Computed values

According to PBEsol, LuCoC2 [Amm2, #38] (+2.25% shear deformation between [001] and [010]) (remark: doubtful) has an average band velocity magnitude at E_F of 2.514 10⁵ m/s.
At the r2SCAN level, ordered Hf0.5Ti0.5Ru [P4/mmm, #123] (remark: doubtful) shows an average band velocity magnitude at E_F of 7.048 10⁵ m/s.
According to r2SCAN, IrPd3 [Pm-3m] (remark: doubtful) has an average band velocity magnitude at E_F of 3.442 10⁵ m/s.
At the HSEsol level, ZrTiCuIn [P4mm, #99] (remark: doubtful) shows an average band velocity magnitude at E_F of 2.987 10⁵ m/s.